Simulation summary

compound  space group  system  functional  remark  result
ordered Cd0.5Zn0.5Te  I-42d, No. 122  Cd-site vacancy (VCd), under the most favorable growth conditions for the defect  r²SCAN+rVV10 with HSE06 band edges  -  formation energy E_f of the defect with charge +2 for a Fermi level at the top of the valence band 1.85 eV; formation energy E_f of the defect with charge -1 for a Fermi level at the top of the valence band 2.02 eV; formation energy E_f of the defect with charge -2 for a Fermi level at the top of the valence band 2.63 eV
Sn3Se2S2  C2/m  at 300 K  r²SCAN+rVV10  -  cubic-to-harmonic force ratio in percent at classical thermal displacements 18; percent of heat-carrying phonon scattering due to four-phonon processes 15; percentage of lattice thermal conductivity from wave-like tunnelling 4
LaAg8Te6  R-3  -  r2SCAN  -  ΔHf -0.4 eV per atom
SrPtAuIn2  P4/nmm, No. 129  -  r2SCAN  -  imaginary part of the interband dielectric function at 0.5 eV 75; imaginary part of the interband dielectric function at 0.75 eV 48; imaginary part of the interband dielectric function at 1 eV 35; imaginary part of the interband dielectric function at 1.25 eV 27; imaginary part of the interband dielectric function at 1.5 eV 27; imaginary part of the interband dielectric function at 2 eV 15
Y2PdGa  P21/m, No. 11  -  r2SCAN  metallic, and in good metals electrons carry most of the heat  bulk-to-shear modulus ratio 3.03; longitudinal elastic wave velocity (vl) 4.10 km s⁻¹; vt 1.96 km s⁻¹; mean sound speed 2.20 km s⁻¹; Debye temperature 230 K; minimum lattice thermal conductivity 0.55 W/mK
Ba2CaLaSe4  P2/m  -  r²SCAN+rVV10  -  maximum ρλ over the transport axes 38.7 ×10⁻¹⁶ Ω m²
Sr2YAlO5  P21, No. 4  -  r2SCAN  -  total magnetic moment per atom 0.0 μ_B/atom
tetragonal tin monoxide (001) deposited on tetragonal Ba2ZnN2(001)  -  -  r²SCAN+rVV10 with HSE06 band edges  -  VBO (SnO relative to Ba2ZnN2) 0.0236 eV; CBO (SnO relative to Ba2ZnN2) -0.918 eV
CuAmS2  P21/c, No. 14  -  r2SCAN  -  total DOS at the Fermi energy calculated with SOC 0.79 per eV per atom
MgZr6O12  R-3, No. 148  -  r²SCAN+rVV10  -  bandwidth of hyperbolic dispersion 0.00 eV; chroma in the L*a*b* color space 12; CIELAB lightness 33; a* (redness/greenness) 8; b* value -9; lowest of the three principal plasma energies 0.82 eV
Ga7GeO12  R-3, No. 148  -  r2SCAN  -  ΔHf -1.9 eV per atom
Fe5O(PO4)3  P21/m, No. 11  -  r²SCAN+U  -  minimum phosphorus–oxygen bond distance d_min 1.50 Å; minimum iron–oxygen bond distance d_min 1.90 Å
BaSr2Sn3O9  C2  -  r2SCAN  -  n(O 2p) per atom summed over filled states 5.2; centroid of the occupied O 2p PDOS (E_VBM = 0) -1.69 eV
pyrite-type MgTe2  Pa-3  -  HSE06  -  calculated direct band gap 1.84 eV
NiSeO4 (nickel selenate)  Cmcm, No. 63  (001) facet, top layer half a plane of Ni, then O  r²SCAN+U  -  m_loc of the uppermost Ni sites 1.64 Bohr magnetons
HgCl2 (mercuric chloride)  Pnma, No. 62  -  r²SCAN+rVV10  -  mean Bader effective charge QB of Hg 0.89 e; mean Bader effective charge QB of Cl -0.45 e